Simulation summary

According to HSE, Cr2 Li3 S6 U1 (C2/m) has a calculated direct gap Eg^dir of 0.56 eV.
According to r2SCAN with HSE06 band edges, an oxygen-site vacancy (VO) in lanthanum aluminate (Cmcm) (site 8f at 0 0.31 0.09) has an emission FWHM at 300 K for electron capture in charge state +2 of 0.75 eV.
At the r²SCAN level, Au1 Ni2 Pt1 (P4/nmm) shows a formation energy per atom of -0.01 eV atom⁻¹.
At the r2SCAN+rVV10 level, Hg1 Te2 Zn1 (P-4m2) shows an rms vibrational amplitude of mercury in the c direction at 298 K of 0.168 Å, a √⟨u_⊥c²⟩ of Hg at 298 K of 0.175 Å, an rms vibrational amplitude of zinc in the c direction at 298 K of 0.140 Å, a √⟨u_⊥c²⟩ of Zn at 298 K of 0.141 Å, an rms vibrational amplitude of tellurium in the c direction at 298 K of 0.124 Å and a √⟨u_⊥c²⟩ of Te at 298 K of 0.128 Å.
At the r2SCAN+U level, copper metasilicate (Pmma) shows a net magnetization of 0.00 μ_B/atom.
According to rVV10, C2H6N4Se2 (P21/c) (+1.5% biaxial strain in the (001) plane, other dimensions held) has a hole eff. mass (directional harmonic avg.) of 1.293 mₑ, a strain energy of 0.701 meV atom⁻¹ and an avg. in-plane stress (+ = tension) of 0.587 GPa.
According to r²SCAN, Hf1 O8 Sr4 Ti1 (Pbam) has a formation energy per atom of -3.30 eV atom⁻¹.
According to HSE, BaSb2B2O7 (R32) has a calculated direct gap Eg^dir of 4.14 eV, a calculated fundamental gap including spin–orbit effects of 3.58 eV and a calculated minimum direct band gap with spin-orbit coupling of 4.02 eV.
According to r2SCAN+rVV10, CuPN2(110) covered by YOF(0001) has a work of separation per unit area of 0.67 J/m², a shortest interatomic distance across the interface of 1.67 Å and an interface dipole Δ of -1.00 eV.
At the r2SCAN+rVV10 level, tantalum silicon oxide glass (Ta0.51Si0.49O2.255) (remark: a learned potential made the glass) shows a gravimetric density of 4.941 g cm⁻³, a tensile modulus of 72.484 GPa, a mean cation coordination number of 4.665, a bond length averaged over all bonds of 1.801 Å and a formation energy E_f of -2.985 eV atom⁻¹.
At the r²SCAN level, Ba2 Co4 Si5 (Cmcm) shows a convex hull distance ΔE_hull of 79 meV atom⁻¹, an atomisation energy per atom of 4.60 eV atom⁻¹ and a volumetric mass density of 5.91 g cm⁻³.
According to r²SCAN, Ni1 Sc1 Si1 (Pnma) has a B0 of 142 GPa.
At the r²SCAN level, Ca2 Hf1 O4 (Pbam) shows an εs of 17.2.
According to r²SCAN, Co1 Cu1 Ni2 Sc4 (R-3m) (remark: metallic, and in good metals electrons carry most of the heat) has a B/G ratio of 1.92, a longitudinal acoustic velocity of 5.69 km s⁻¹, a S-wave velocity VS of 3.15 km s⁻¹, a mean sound velocity vm of 3.51 km s⁻¹, a Debye temperature (ΘD) of 415 K and a minimum lattice thermal conductivity of 1.1 W m-1 K-1.
At the r²SCAN level, Ni2IrSb6 (P-31m) shows a mean Ni Bader volume of 13.8 Å³, a mean Ir Bader volume of 23.0 Å³ and a mean Sb Bader volume of 23.9 Å³.
At the r2SCAN+rVV10 shifted to the HSE06 gap level, Cs3 La1 Sm2 Te6 (C2/m) (remark: 4f levels left out) shows a calculated onset–gap separation (E_onset − E_gap) of 0.67 eV, a direct absorption edge (α = 10 μm⁻¹) of 2.76 eV, a direct contribution to the absorption coefficient at 589 nm of 0.00 per μm and a η_max of an ideal 0.5 μm thick solar cell (direct transitions only) of 7.0 %.
At the r²SCAN level, Ir2 La1 Nb1 Ta1 (I-4m2) (remark: metallic, and in good metals electrons carry most of the heat) shows a B/G ratio of 2.80, a longitudinal acoustic velocity of 4.32 km s⁻¹, a S-wave velocity VS of 2.13 km s⁻¹, a mean sound velocity vm of 2.39 km s⁻¹, a Debye temperature (ΘD) of 257 K and a minimum lattice thermal conductivity of 0.62 W m-1 K-1.
According to r2SCAN+U+rVV10, Rb2CrSnBr6 (I4/mmm) has a formation energy per atom of -1.31 eV atom⁻¹.
According to HSE, a neutral H interstitial in Nb3Ru (Fm-3m) (32-atom cell, from the pure elements) (remark: doubtful: it includes the strain energy of another functional's geometry) has a formation energy E_f of -0.09 eV.
According to r²SCAN, Ni2 Pd1 (Fd-3m) has a Ni 3d orbital occupancy per atom of 8.8, a centroid of the occupied Ni 3d PDOS (EF = 0) of -2.01 eV, a Pd 4d orbital occupancy per atom of 9.3 and a centroid of the occupied Pd 4d PDOS (EF = 0) of -2.82 eV.
According to r²SCAN, Ga2 Mo1 Ti5 (P-4m2) has a spectral reflectance R(λ) at 450 nm of 54 %, a spectral reflectance R(λ) at 550 nm of 58 %, a spectral reflectance R(λ) at 633 nm of 61 % and a spectral reflectance R(λ) at 650 nm of 61 %.
At the GGA-PBEsol level, Ga1 H1 Li1 Sb1 (P3m1) shows a formation energy per atom of -0.18 eV atom⁻¹.
According to GGA-PBEsol, oxygen-site fluorine (FO) (2-fold site) in Ba1 Cl2 O8 (Fddd) (1 in 32) has a substitution energy E_sub of -0.04 eV.
According to HSE, C5H10N2O7P2 (P-1) has a calculated VBM–CBM gap of 6.13 eV.
At the r²SCAN level, Mn3 V2 W1 (P4/mmm) shows a λ_dip (reflectance) of 460 nm and a reflectance at the dip of 47 %.
At the r²SCAN level, Cu3 Pt3 Ti2 (R32) shows a D(EF) of 0.37 per eV per atom.
At the r²SCAN level, Be8 Mg7 Mo1 P32 Si16 (I-4) shows a volume per atom of 18.7 Å3/atom.
At the r2SCAN with HSE06 band edges level, a TiN/InP(110) Schottky junction (remark: this method failed a lab check: a barrier's change between two contacts on one III–V crystal; this method failed a lab check: a barrier's change between two nitrides or other such compounds on Si or Ge) shows a barrier height ΦBn of 0.249 eV and a barrier height ΦBp of 1.09 eV.
According to r²SCAN, the (103) surface plane of Ge1 Se1 Th1 (I4/mmm) (half a plane of Ge termination above Se) has a specific surface energy of 1.14 J/m².
At the r2SCAN+rVV10 level, C4H8Br2O2Zn (P21/c) shows a C11 of 20.8 GPa, a C12 of 6.8 GPa, a C13 of 11.3 GPa, a C22 of 20.2 GPa, a C23 of 14.3 GPa and a C33 of 20.6 GPa.
At the DD-r2SCANH level, Al1 K3 O3 (C2/m) shows a calculated widest band gap in the vicinity of the Fermi level of 6.706 eV and a calculated HOMO-LUMO energy gap ΔEHL of 6.706 eV.
At the r²SCAN level, Ba1 Nb7 O9 (P4/mmm) (at 600 K) shows a median speed of heat-carrying phonons along the lowest-κ direction of 2.6 km s⁻¹ and a median relaxation time τ of the heat carriers in the most thermally resistive direction of 8.1 ps.